Simulation summary

Crystal	Space group	System	Functional	Remark	Result
Sn₃InN	Pm3̄m, no. 221	-	MACE-MPA-0 (machine-learned potential)	-	lowest optical phonon frequency at Γ (imaginary shown as negative) -319.2 cm⁻¹
CaAgSb	P6₃/mmc, no. 194	-	r²SCAN+rVV10	-	⟨V_Bader⟩(Ca) 14.8 Å³; ⟨V_Bader⟩(Ag) 24.6 Å³; ⟨V_Bader⟩(Sb) 36.3 Å³
YSbS₃	P2₁/m, no. 11	-	HSE06 + SOC	-	Seebeck coefficient S of the undoped material at 900 K -37 uV/K
In₅AlP₄Sb₂	P3m1, no. 156	+1.5% uniaxial strain parallel to [11̄00]	GAM	without LO-TO splitting	highest phonon wavenumber at q = 0 (without LO–TO splitting) 412 cm⁻¹
Ba₄YSbO₈	Cmmm, no. 65	-	r2SCAN	-	theoretical density 6.17 g/cm^3
Mn₂Pd₅Pt	Pbam, no. 55	-	r²SCAN + SOC	-	anisotropy constant K 0.28 MJ/m³; magneto-crystalline anisotropy energy E_MCA 0.10 meV per magnetic atom; μ₀H_K 0.73 T; magnetic hardness parameter √(K/(μ₀M_s²)) 0.62; BH_max limit 183 kJ/m³; net spin magnetization 0.96 T
Pt₂RhGe	P4/mmm, no. 123	-	r2SCAN	-	formation energy from the elements -0.28 eV atom⁻¹
glassy Si₂₀.₇Sr₁₂.₂Al₇.₇O₄₈.₂N₁₁.₃	-	-	r²SCAN+rVV10	a learned potential made the glass	mass per unit volume 3.31 g/cm^3
Y₂NiSi₃	P6/mmm, no. 191	-	r2SCAN	-	G-modulus 80.8 GPa; modulus of elasticity 195 GPa; Poisson's ratio (μ) 0.21; theoretical density 4.81 g/cm^3; K 108 GPa; universal anisotropy index (5G_V/G_R + K_V/K_R − 6) 0.21
BaAu₂Al₂	C2/c, no. 15	-	r2SCAN	-	G-modulus 21.7 GPa; modulus of elasticity 58.7 GPa; Poisson's ratio (μ) 0.35; theoretical density 7.83 g/cm^3; K 65.7 GPa; universal anisotropy index (5G_V/G_R + K_V/K_R − 6) 1.4
ordered ZnSn₀.₅Si₀.₅N₂	I4̄, no. 82	for T = 300 K	r2SCAN	-	frequency at which the normalised accumulated lattice thermal conductivity reaches 50% 74 cm⁻¹; frequency at which the normalised accumulated lattice thermal conductivity reaches 90% 118 cm⁻¹
Mg₇Ga₂	P3̄1m, no. 162	-	r2SCAN	-	ε_2^inter(3 eV) 3.9; ε_2^inter(5 eV) 0.90